r2SCAN predicts that Zr4CuZn [P4/mcc] has a ΔHf of -0.15 eV atom⁻¹. PBEsol predicts that In4GeS3 [No. 139] (under uniaxial strain of +2% in the [100] direction, other dimensions fixed) has a density of states N(E) averaged over approximately EF ± 0.2 eV of 0.256 states/eV per atom, an E_strain of 2.761 meV per atom and a uniaxial stress (tension positive) of 2.039 GPa. r²SCAN+rVV10 predicts that amorphous Zr0.69Si0.26Hf0.05O2 (remark: a learned potential made the glass) has a high-frequency dielectric constant of 3.98 and a static dielectric constant ε0 of 17.1. r²SCAN+rVV10 shifted to the HSE06 gap predicts that stibnite-type BiSbSe3 has a calculated offset of the absorption onset above the band gap of 0.10 eV, a direct absorption edge (α = 10 μm⁻¹) of 1.87 eV, an α at 589 nm (direct transitions only) of 21 per μm and a theoretical maximum power conversion efficiency of a 0.5 μm thick solar cell from direct absorption of 29.7 %. HISS predicts that hexagonal diamond silicon (+0.75% [0001]/[1-100] shear strain) has a calculated smallest valence-to-conduction band gap at the same k-point of 2.062 eV and a hole effective mass mh* harmonically averaged over directions of 0.264 m_0. Experiment gives unstrained Si (Fd-3m) a smallest direct gap of 3.5 eV (298 K, at zone centre) and a hole mass of 0.49 m_e (300 K). HSE06 predicts that Ni substituting for Y (Ni(Y)) in LaY7O12 [No. 15] (8f (0.22, 0.25, 0.72)) has an ε(+2/0) − Ev of 1.10 eV, an Ec − ε(+2/0) of 4.47 eV, an ε(0/-1) − Ev of 1.35 eV, an Ec − ε(0/-1) of 4.22 eV, an ε(-1/-2) − Ev of 4.13 eV and an Ec − ε(-1/-2) of 1.44 eV. r2SCAN predicts that LaCuIn2 [I4/mmm] has a ħω_p (intraband, unscreened) of 4.42 eV, a smallest principal Drude plasma energy ħω_p of 3.51 eV, a lowest plasmon excitation energy of 11.98 eV, a plasmonic figure of merit −ε′/ε″ at 633 nm of 0.71, an opaque-surface solar absorptance α_sol of 33 % and a visible light transmittance of a 10 nm film of 25 %. HSEsol predicts that C4H8N10O8 [No. 2] (pressure: 1.5 GPa) (remark: doubtful) has a me* of 3.88 m_0. r2SCAN gives Ba2Pd2Ag15 [R-3m] a ΔHf of -0.12 eV atom⁻¹. r2SCAN predicts that Cs2Ca(CO3)2 [No. 166] has a basal-plane hole effective mass of 2.4 m_0. r2SCAN predicts that Ni7AlAs2 [No. 139] has an elastic tensor component C11 of 244 GPa, an elastic tensor component C12 of 139 GPa, an elastic tensor component C13 of 158 GPa, an elastic tensor component C33 of 232 GPa, an elastic tensor component C44 of 103 GPa and an elastic tensor component C66 of 95.7 GPa. HSE06 predicts that La4Pb3 [No. 220] has a calculated fundamental gap including spin–orbit effects of 0.00 eV.